We ran revPBE+D3 on RTA (RbTiO(AsO4)) and found that its cell volume is 971.5 Å³ and its number of atoms in the cell is 64.
We ran r2SCANh on CuSe3Br (No. 53) and found that its conventional cell volume (20 atoms) is 524.4 Å³ and its volume per atom is 26.22 Å³.
We ran HSEsol on LuAg8Mg16Ga7Te32 (No. 121) and found that its unit cell volume (Z = 2) is 4061 Å³.
We ran r2SCAN+rVV10 on HfRuFeGe (No. 216) and found that its unit-cell volume is 224.1 Å³ and its number of formula units Z is 4.
When Mg2Al2MnS6 (No. 12) is calculated with BEEF-vdW, the unit cell volume (Z = 2) is 402.3 Å³ and the volume per atom is 18.29 Å³.
We ran DFT (r2SCAN) on RbIrPoO6 (No. 149) and found that its unit-cell volume (Z = 1) is 160.6 Å³.
We ran rev-vdW-DF2 on Zr2TiS3H3Cl3 (No. 8) and found that its cell volume V (24 atoms) is 389.0 Å³.
We ran DFT-PBEsol on CaNiCN (No. 129) and found that its conventional cell volume is 86.26 Å³ and its number of atoms in the cell is 8.